Calculated properties

formula  space group  system  theory  remark  result
IrNi5Ge2  Pbam, orthorhombic  -  r²SCAN  -  ⟨q_Bader⟩(Ni) 0.01 e; ⟨q_Bader⟩(Ir) -0.75 e; ⟨q_Bader⟩(Ge) 0.36 e
La4SbSe3  Cmmm, orthorhombic  -  r2SCAN+rVV10  -  computed band gap in the presence of spin-orbit coupling 0.00 eV
C5H5BBrF4N  C2/c, monoclinic  -  r2SCAN+rVV10  -  convex hull distance ΔE_hull 174 meV atom⁻¹; E_coh 4.88 eV per atom; mass density 2.08 g/cm3
CsZr4O4(AsO4)3  P-42m  -  r²SCAN  -  net magnetization 0.00 μB per atom
PdNiO2  Pmna, orthorhombic  -  r2SCAN+U  -  maximum local magnetic moment 1.61 μB; μ0M 0.00 T; energy of the lowest non-ferromagnetic order relative to the ferromagnetic state -29 meV per magnetic atom
C4H8Cl2O2Sn  P2_1/c, monoclinic  -  r2SCAN+rVV10  -  E(VB) − E(VB−1) 0.00 eV
cuprite Cu2O(110) deposited on orthorhombic Sc2Se3(001)  -  -  r2SCAN+rVV10  -  work of interfacial separation 1.31 J/m^2; shortest interatomic distance across the interface 2.03 Å; interface dipole -0.32 eV
Pd3MnBa2As4  P-4m2, tetragonal  -  HSE06  -  computed bandgap 0.00 eV
La2PdNiCu  P21/m  (010) surface, 4.1 Å film  PET-OMat-S (machine-learned potential)  -  surface energy σ 0.90 J/m^2
Fe9Nb2Sc  R-3m, rhombohedral  -  r²SCAN  -  Sc 3d projected DOS at the Fermi level (states/eV per Sc atom) 0.23; Nb 4d projected DOS at the Fermi level (states/eV per Nb atom) 1.00; Fe 3d projected DOS at the Fermi level (states/eV per Fe atom) 0.38
C15 YPt2(100) deposited on ZrSi2-type HfGe2(010)  -  -  r2SCAN+rVV10  -  work of interfacial separation 3.21 J/m^2; shortest interatomic distance across the interface 2.51 Å; work function difference (film minus the substrate) 0.61 eV
C16H20N10O4S2Zn  P-1, triclinic  -  r2SCAN+rVV10  -  3d-projected electron count per Zn site in the occupied bands 10; Zn 3d-band center vs. VBM (occupied states) -4.43 eV; 2p-projected electron count per C site in the occupied bands 2.5; C 2p-band center vs. VBM (occupied states) -5.07 eV; 2p-projected electron count per O site in the occupied bands 4.9; O 2p-band center vs. VBM (occupied states) -4.02 eV
AlIrNbLi  F-43m, cubic  -  PBEsol  -  vL (polycrystal) 5.801 km s⁻¹; transverse elastic wave velocity in the polycrystal 3.263 km s⁻¹; Debye temperature from elastic constants 445.7 K
WInO  P-1, triclinic  -  r²SCAN  -  volume per atom 17.9 A^3/atom
kesterite SnZnCuAgSe4  -  holes  r2SCAN with spin–orbit coupling  The undoped crystal's own electrons and holes change the coefficient by 10 μV/K or more up to 10¹⁸ per cm³ at 300 K, up to 10¹⁹ at 600 K and up to 10²⁰ at 900 K, and the second set's often at heavier doping and lower temperature too. Those values, of which some even have their sign reversed, hang on the gap, and on giving electrons and holes the same relaxation time. r2SCAN usually makes a gap too narrow. HSE06 gives these bands a gap of 0.75 eV  Seebeck coefficient at 300 K and a carrier concentration of 1e+18 cm⁻³ 132 μV/K; Seebeck coefficient at 300 K and a carrier concentration of 1e+19 cm⁻³ 294 μV/K; Seebeck coefficient at 300 K and a carrier concentration of 1e+20 cm⁻³ 153 μV/K; Seebeck coefficient at 300 K and a carrier concentration of 1e+21 cm⁻³ 66 μV/K
Ga3K3S3Te2Se  P31m, trigonal  -  HSE06+D3(BJ)  -  density of states within about 0.4 eV of the Fermi energy 0.607 states/eV per atom